Q: What does PBEsol give for LiMgGe [F-43m]?
A: The unit cell volume (Z = 4) is 244.9 Å³ and the volume per atom is 20.41 Å³.

Task: estimate the r2SCAN result for LiCaNi2As2 [P-3m1].
Answer: unit cell volume 94.50 Å³ and number of atoms in the cell 6

Q: What does r2SCAN give for NaLaPt2O6 [P21/m]?
A: The unit cell volume is 241.2 Å³ and the number of formula units Z is 2.

Q: What does r²SCAN0 give for DyCuGe [P63mc]?
A: The unit cell volume is 112.1 Å³ and the number of atoms in the cell is 6.

Q: What does PET-OMAD-S (machine-learned potential) give for Ca2AgPd3Al4 [P-4m2]?
A: The unit cell volume (10 atoms) is 188.9 Å³.

Task: estimate the PET-MAD-S 1.6 (machine-learned potential) result for RaCaScSbO6 [F-43m].
Answer: unit cell volume (40 atoms) 545.5 Å³

Q: What does PBEsol give for W3GeSi5 [Cm]?
A: The unit cell volume is 245.3 Å³ and the number of formula units Z is 2.

Task: estimate the r²SCAN+U result for CoCr5O9 [P-1].
Answer: unit cell volume (Z = 2) 285.6 Å³